Ag2SnGeCl6 [R3] / PBEsol / volume of the unit cell (hexagonal axes) 786.1 Å³ / number of formula units Z 3
Au4Sn3Sb [I4/mmm] / PET-OMat-S (machine-learned potential) / volume of the unit cell 384.3 Å³ / number of atoms in the cell 16